{"formula": "Nb4Si3GeSe4", "sg": "I-42m, #121", "xc": "optPBE-vdW", "remark": "doubtful: the reference from which the result counts may be unsound", "alloy formation enthalpy from the P4/nmm parent compounds NbSiSe and NbGeSe [meV/atom]": -0.183}